First-principles data

SmPdIn (space group P-62m, no. 189)
functional: r2SCAN
volume of the conventional unit cell: 203.4 Å³
number of formula units Z: 3

RbK2Tl3I6 (space group C2/m)
functional: PBEsol
volume of the conventional unit cell (24 atoms): 1033 Å³
volume per atom: 43.03 Å³

C10H14O4Pt (space group P-1)
functional: HSE06+D3
unit-cell volume: 271.1 Å³
number of atoms in the cell: 29

Zr3Fe5Al (space group P63/mmc, no. 194)
functional: r2SCAN
unit cell volume: 546.5 Å³
number of formula units Z: 4

Zn2GeSnO6 (space group R3, no. 146)
functional: MACE-MPA-0+D3(BJ) (machine-learned potential)
cell volume (hexagonal axes): 326.8 Å³
number of formula units Z: 3
volume per atom: 10.89 Å³

Ru2Pt (space group Immm, no. 71)
functional: PBE
volume of the conventional unit cell: 86.11 Å³
number of atoms in the cell: 6

InGaSe2 (space group I222, no. 23)
functional: SevenNet-l3i5 (machine-learned potential)
unit cell volume: 426.8 Å³
number of formula units Z: 4
volume per atom: 26.68 Å³

Li6Nb2O7 (space group P-1, no. 2)
functional: r2SCAN
conventional cell volume: 147.4 Å³
number of formula units Z: 1

Ta3Ge4Si2 (space group C222)
functional: PBEsol
volume of the conventional unit cell: 275.8 Å³
number of formula units Z: 2

CeZnZr3N6 (space group Cmc21, no. 36)
functional: r2SCAN
volume of the unit cell (44 atoms): 561.4 Å³
volume per atom: 12.76 Å³

I3Br2Cl (space group Cmcm, no. 63)
functional: r2SCAN+rVV10
volume of the conventional unit cell (24 atoms): 853.4 Å³

ZrGeC2 (space group P3m1)
functional: PET-OMAD-S (machine-learned potential)
unit cell volume: 56.54 Å³
number of formula units Z: 1
volume per atom: 14.14 Å³

Co4Be3Si (space group Im-3m, no. 229)
functional: r2SCAN
unit cell volume (16 atoms): 143.2 Å³
volume per atom: 8.950 Å³

BaMgAgGe2 (space group I-4m2, no. 119)
functional: PBEsol
volume of the unit cell (Z = 2): 228.7 Å³

La2Rh3PdP4 (space group P-4m2, no. 115)
functional: r2SCAN
unit-cell volume (10 atoms): 172.3 Å³
volume per atom: 17.23 Å³

Nb3CN2 (space group Immm, no. 71)
functional: PET-OMat-S (machine-learned potential)
cell volume (Z = 2): 135.2 Å³